Calculated properties

r2SCAN predicts that a neutral Ge vacancy in AlGe (P21/c) has a vacancy formation energy of the most electronegative element of 2.06 eV and a ΔM_tot per vacancy of 0.00 μ_B.

optB86b-vdW gives pyrite-type platinum diphosphide a calculated E_gap of 1.18 eV.

RPA+ on r²SCAN's orbitals gives migration of the manganese interstitial in zincblende boron arsenide (q = +1, unpaired electrons: 4) (remark: this method missed its lab check) a 3D migration barrier of 1.57 eV.

r2SCAN gives Al2Cu3La (Cmmm) a real relative permittivity (n² − k²) at 633 nm of -2.4 and an ε_2 at 633 nm of 19.